DFT results

lithium niobium oxide LiNb13O33 [C2/m]
functional: r2SCAN meta-GGA
average Bader volume per Li atom: 5.0 Å³
average Bader volume per Nb atom: 9.4 Å³
average Bader volume per O atom: 15.6 Å³

MgMnHfSe4 [Imma]
functional: r2SCAN meta-GGA
max. phonon frequency: 313 cm^-1
frequency of the highest longitudinal optical (LO) mode at the Γ point: 312 cm^-1
average phonon frequency ⟨ω⟩: 146 cm^-1
Debye temperature from the first moment of the phonon density of states: 280 K
largest gap in the vibrational density of states (VDOS): 0 cm^-1
energy of zero-point lattice vibrations: 27.1 meV/atom

PdAgZnAl intermetallic [F-43m]
functional: r2SCAN meta-GGA
average DOS within approximately ±0.2 eV of the Fermi level: 0.260 states/eV per atom
mean magnitude of the group velocity on the Fermi surface: 12.75 10⁵ m/s
G_Hill: 39.46 GPa
modulus of elasticity (Hill average): 108.1 GPa
single-crystal elastic constant C11: 157.4 GPa
single-crystal elastic constant C12: 129.5 GPa

Ho2Si2O7 [Pnma], at 600 K
functional: r2SCAN meta-GGA
frequency at which the normalised accumulated lattice thermal conductivity for 100 nm crystallites reaches 50%: 62 cm^-1
frequency at which the normalised accumulated lattice thermal conductivity for 100 nm crystallites reaches 90%: 178 cm^-1

Mo2V2FeCoGa2 [P-4m2]
functional: PET-OMat-S (machine-learned potential)
remark: without LO-TO splitting
highest-frequency Γ mode without LO–TO splitting: 273 cm^-1

MnFeIrGa intermetallic [F-43m]
functional: r2SCAN meta-GGA
real part of the dielectric constant at a wavelength of 633 nm: 6.3
imaginary part of the dielectric function at 633 nm: 22

Ga2Al2NP3 [Cm]
functional: HSE06 hybrid DFT
calculated energy band gap: 1.05 eV

calcium cadmium oxide CaCdO2 [I41/amd]
functional: r2SCAN meta-GGA
ΔHf: -2.26 eV atom⁻¹